r²SCAN+rVV10 run on Ra₂PBr (space group R3̄m) finished: absolute value of eQV_zz/h at the bromine nucleus = 9.51 MHz, highest NQR transition frequency for Br = 4.75 MHz
HSE run on β-trisilicon tetranitride (space group P6₃/m), silicon-on-nitrogen antisite adjacent to oxygen at an interstitial site (remark: Si_N–O_i can rearrange into a lower defect; shallow levels aren't counted) finished: min. stable charge state = -3 e